Simulation summary

TiCuB (P-3m1) | PBEsol | unit cell volume (Z = 2) 67.93 Å³
SrSiOS2 (P2_1, No. 4) | r2SCAN | unit cell volume 240.1 Å³ | number of atoms in the cell 10 | volume per atom 24.01 Å³